Simulation summary

Calculations on TiNi2Si2 [I4/mmm] with DFT (PBEsol) yield a unit cell volume of 126.2 Å³ and a number of atoms in the cell of 10.
Calculations on monoclinic Sr₂Cu₂HfSe₅ [C2/m] with r2SCAN meta-GGA yield a unit cell volume (Z = 2) of 467.2 Å³ and a volume per atom of 23.36 Å³.
With TM, we obtain for tetragonal Mg₂SnGeAs₄ [I4̄] a unit cell volume of 412.1 Å³ and a number of atoms in the cell of 16.
Calculations on tetragonal Nb₄VIr₅ [P4/mmm] with PET-MAD-S 1.6 (machine-learned potential) yield a unit cell volume (Z = 1) of 154.9 Å³.
Calculations on orthorhombic RbAgO₂ [Pmmm] with DFT (PBEsol) yield a unit cell volume (Z = 1) of 67.94 Å³.
With PET-OMAD-S (machine-learned potential), we obtain for tetragonal Ti₂CuZnSi₄ [P4̄m2] a unit cell volume (8 atoms) of 108.4 Å³.
With r2SCAN meta-GGA, we obtain for HfTiC [P3m1] a unit cell volume (3 atoms) of 44.73 Å³.
With optB86b-vdW, we obtain for PbBi2O4 [P2] a unit cell volume (56 atoms) of 1020 Å³ and a volume per atom of 18.22 Å³.
Calculations on tetragonal Ba₃SrBr₄I₄ [I4mm] with PET-OMat-S (machine-learned potential) yield a unit cell volume (24 atoms) of 938.4 Å³ and a volume per atom of 39.10 Å³.
Calculations on tetragonal titanium disulfide [I4₁/amd] with DFT-LDA yield a unit cell volume (Z = 4) of 215.8 Å³.
Calculations on SnSiGe2 [P3m1] with DFT (PBEsol) yield a unit cell volume (4 atoms) of 99.06 Å³ and a volume per atom of 24.77 Å³.
With MACE-MPA-0+D3(BJ) (machine-learned potential), we obtain for RbZnCl3 [P63/mmc] a unit cell volume of 255.7 Å³ and a number of formula units Z of 2.
Calculations on CoAuCu4Sn6 [P-3m1] with SevenNet-l3i5 (machine-learned potential) yield a unit cell volume of 233.7 Å³ and a number of formula units Z of 1.
Calculations on cubic PrPtPb [F4̄3m] with DFT (PBEsol) yield a unit cell volume of 317.8 Å³ and a number of atoms in the cell of 12.
With r2SCAN meta-GGA, we obtain for tetragonal SrCaTe₂ [P4/mmm] a unit cell volume of 141.3 Å³ and a number of formula units Z of 1.
With PBE+D3(BJ), we obtain for rhombohedral In₂TeSe [R3m] a unit cell volume (hexagonal axes) of 381.2 Å³, a number of atoms in the cell of 12 and a volume per atom of 31.77 Å³.
With r2SCAN meta-GGA, we obtain for orthorhombic SrNi₄RhSb₃ [Amm2] a unit cell volume (Z = 4) of 657.7 Å³.
Calculations on orthorhombic ZnSn₄ [Ccce] with DFT (PBEsol) yield a unit cell volume of 493.8 Å³ and a number of atoms in the cell of 20.
Calculations on orthorhombic TiWO₅ [Amm2] with DFT-LDA yield a unit cell volume (Z = 2) of 177.6 Å³ and a volume per atom of 12.68 Å³.
Calculations on ZrTi2Fe2Rh3Sn3 [P3m1] with r2SCAN meta-GGA yield a unit cell volume of 183.1 Å³ and a number of formula units Z of 1.
With r2SCAN meta-GGA, we obtain for Fe2Co3Ni3 [P4mm] a unit cell volume (Z = 1) of 87.23 Å³.
Calculations on Ga2AlN3 [Imm2] with DFT (PBEsol) yield a unit cell volume (12 atoms) of 132.8 Å³.
With r2SCAN meta-GGA, we obtain for triclinic TaNbP₂ [P1] a unit cell volume of 190.1 Å³ and a number of formula units Z of 3.
With r2SCAN meta-GGA, we obtain for BaEu2SiO5 [I4/mcm] a unit cell volume of 527.4 Å³ and a number of atoms in the cell of 36.
With HSE06+D3, we obtain for cubic CaFe₄Sb₁₂ [Im3̄] a unit cell volume (Z = 2) of 741.9 Å³.
With r2SCAN meta-GGA, we obtain for monoclinic BeCuGaTe₃ [Cc] a unit cell volume of 617.0 Å³ and a number of atoms in the cell of 24.
Calculations on cubic ZrRhCuIn [F4̄3m] with DFT (PBEsol) yield a unit cell volume of 263.1 Å³ and a number of atoms in the cell of 16.
With DFT (PBEsol), we obtain for tetragonal Ti₂Ru₂CoCuAl₂ [P4̄m2] a unit cell volume of 105.2 Å³ and a number of formula units Z of 1.
Calculations on hexagonal Nb₄CN₃ [P6̄m2] with MACE-MPA-0 (machine-learned potential) yield a unit cell volume (8 atoms) of 88.56 Å³.
Calculations on tetragonal Ga₃N₂As [I4̄m2] with SevenNet-l3i5 (machine-learned potential) (remark: doubtful: it relaxed to a cell whose proportions differ from the given one's by over 8%) yield a unit cell volume (12 atoms) of 176.8 Å³.
Calculations on orthorhombic Mn₂FePt₄Ni₄ [Immm] with DFT (PBEsol) yield a unit cell volume of 278.2 Å³ and a number of formula units Z of 2.
With r2SCAN meta-GGA, we obtain for CoGe [P6/mmm] a unit cell volume of 80.79 Å³ and a number of atoms in the cell of 6.